Computed values

formula; symmetry; functional; calculated Eg (direct) [eV]
UK2O4; I4/mmm, No. 139; HSE; 4.09